[linear response in r2SCAN] Al4 Mo1 in No. 8: electron-phonon coupling λ in r2SCAN, with any correction for spin-orbit coupling = 0.41